Calculations on La$_3$Sn$_2$O in Pnma, no. 62 with DFT-r2SCAN yield a density of states at the Fermi level of 0.37 per eV per atom. With r2SCAN+rVV10, we obtain for SrAgScTe3 in Pnma an Ag–Te nearest-neighbor distance of 2.80 Å, a Sc–Te nearest-neighbor distance of 2.91 Å and a Sr–Te nearest-neighbor distance of 3.30 Å. Calculations on Se vacancy in Mg2TeSe in Cm (site 2a at 0.93 0 0.29) with r2SCAN+rVV10 with HSE06 band edges (remark: further charges may be stable) yield a (2+/0) thermodynamic transition level above the valence band edge of 1.41 eV, a (2+/0) thermodynamic transition level below the conduction band edge of 1.60 eV, a (0/−) thermodynamic transition level above the valence band edge of 2.76 eV and a (0/−) thermodynamic transition level below the conduction band edge of 0.25 eV. With r2SCAN+rVV10 with HSE06 band edges, we obtain for C2/m In2Ge2O7(111) on R-3m CdCN2(11-20) a valence band offset E$_v$(In$_2$Ge$_2$O$_7$) − E$_v$(CdCN$_2$) of -2.09 eV and a conduction band offset E$_c$(In$_2$Ge$_2$O$_7$) − E$_c$(CdCN$_2$) of -1.81 eV.